Calculated properties

When B2 W0.5Mo0.5 (space group Pm-3m, no. 221) is calculated with revTPSS, the volume of the conventional unit cell (2 atoms) is 31.33 Å³. When Ba2Ag4InPb3 (space group P-4m2) is calculated with r²SCAN, the volume of the conventional unit cell is 281.8 Å³, the number of formula units Z is 1 and the volume per atom is 28.18 Å³. When monoclinic TaPbO4 (space group P2/c, no. 13) is calculated with r2SCAN+rVV10, the volume of the conventional unit cell is 320.4 Å³, the number of formula units Z is 4 and the volume per atom is 13.35 Å³. When hexagonal niobium diselenide (space group P6_3/mmc, no. 194) is calculated with GFN1-xTB (tight binding), the volume of the conventional unit cell is 105.1 Å³ and the number of atoms in the cell is 6. When EuSn3 (space group Pm-3m) is calculated with GGA-PBE, the volume of the conventional unit cell is 109.2 Å³, the number of atoms in the cell is 4 and the volume per atom is 27.29 Å³. We ran r2SCAN+rVV10 on trigonal ScAuMgSiS4 (space group P3m1, no. 156) and found that its volume of the conventional unit cell (8 atoms) is 163.4 Å³ and its volume per atom is 20.42 Å³. When rhombohedral HgAsSe2 (space group R-3m, no. 166) is calculated with WC, the volume of the conventional unit cell (hexagonal axes, 12 atoms) is 274.7 Å³. When cubic CdNi2Ru (space group Fm-3m, no. 225) is calculated with GGA-PBEsol, the volume of the conventional unit cell is 212.5 Å³, the number of atoms in the cell is 16 and the volume per atom is 13.28 Å³. We ran r2SCAN+rVV10 on monoclinic AuSbTe (space group C2/m, no. 12) and found that its volume of the conventional unit cell is 353.5 Å³ and its number of atoms in the cell is 12. We ran r²SCAN on AgMgF3 (space group Pnma) and found that its volume of the conventional unit cell is 238.0 Å³ and its number of formula units Z is 4. We ran MACE-MPA-0 (machine-learned potential) on trigonal GeSi7C7Sn (space group P3m1, no. 156) and found that its volume of the conventional unit cell is 195.4 Å³ and its number of formula units Z is 1. We ran HSEsol on monoclinic Ti12MgSr7O32 (space group Cm, no. 8) and found that its volume of the conventional unit cell (Z = 2) is 1319 Å³. When trigonal Co2Ni5SiGe3 (space group P3m1, no. 156) is calculated with MACE-MPA-0 (machine-learned potential), the volume of the conventional unit cell (Z = 1) is 135.6 Å³ and the volume per atom is 12.32 Å³. When Cu3ScTe3 (space group Imm2) is calculated with r2SCAN+rVV10, the volume of the conventional unit cell (14 atoms) is 335.4 Å³ and the volume per atom is 23.96 Å³. When rhombohedral AlNi8Zr3 (space group R3m, no. 160) is calculated with r²SCAN, the volume of the conventional unit cell (hexagonal axes) is 478.1 Å³ and the number of atoms in the cell is 36. When tetragonal Be4Pd3Co2 (space group I4/mmm, no. 139) is calculated with r²SCAN, the volume of the conventional unit cell (18 atoms) is 191.5 Å³. When cubic Fe2Hf (space group Fd-3m, no. 227) is calculated with SevenNet-0 (machine-learned potential), the volume of the conventional unit cell is 343.0 Å³ and the number of formula units Z is 8. We ran PET-OMAD-S (machine-learned potential) on monoclinic ZnN2H4Se (space group P2_1, no. 4) and found that its volume of the conventional unit cell (Z = 2) is 174.3 Å³. When trigonal Pd3Mg2Sb (space group P-3m1, no. 164) is calculated with r²SCAN, the volume of the conventional unit cell is 99.44 Å³ and the number of atoms in the cell is 6. We ran GGA-PBEsol on tetragonal Re3Ta4 (space group I4/mmm, no. 139) and found that its volume of the conventional unit cell (14 atoms) is 226.6 Å³. When tetragonal GeIrO4 (space group P-42_1m, no. 113) is calculated with r²SCAN, the volume of the conventional unit cell (12 atoms) is 120.2 Å³. When kesterite-type CZTSe is calculated with r2SCAN+D3(BJ), the volume of the conventional unit cell is 363.2 Å³ and the number of formula units Z is 2. When orthorhombic CdLiNaO2 (space group I2_12_12_1, no. 24) is calculated with r²SCAN, the volume of the conventional unit cell (20 atoms) is 261.0 Å³ and the volume per atom is 13.05 Å³. When tetragonal WVAlO6 (space group P4_2nm, no. 102) is calculated with r2SCAN+U, the volume of the conventional unit cell (18 atoms) is 182.3 Å³ and the volume per atom is 10.13 Å³.